[r2SCAN+U] Mg6CoMnO8 in P4/mmm: isochoric specific heat at 298 K = 0.791 J/(g K)
[r²SCAN] Ti(TeO3)2 in P21/c: isochoric specific heat at 298 K = 0.430 J/(g K)
[r2SCAN+rVV10] Ba4GeP4 in P-43n: isochoric specific heat at 298 K = 0.285 J/(g K)
[r²SCAN] Sr3Lu4O9 in R3: isochoric specific heat at 298 K = 0.304 J/(g K)
[r2SCAN+rVV10] Sr5Bi3F in I4/mcm: isochoric specific heat at 298 K = 0.201 J/(g K)
[r2SCAN+U] pyroxene SrCoGe2O6: isochoric specific heat at 298 K = 0.486 J/(g K)
[r²SCAN] Lu2GeO5 in C2/c: isochoric specific heat at 298 K = 0.304 J/(g K)
[r²SCAN] BaZrF6 in P21/c: isochoric specific heat at 298 K = 0.497 J/(g K)
[r²SCAN] Bi2MgZrO6 in R3: isochoric specific heat at 298 K = 0.324 J/(g K)
[r2SCAN+U] Cs2MnF6 in Fm-3m: isochoric specific heat at 298 K = 0.437 J/(g K)
[r2SCAN+rVV10] BaSr2Bi2 in P-3m1: isochoric specific heat at 298 K = 0.168 J/(g K)
[r2SCAN+U] Ba2Fe2O5 in Imma: isochoric specific heat at 298 K = 0.404 J/(g K)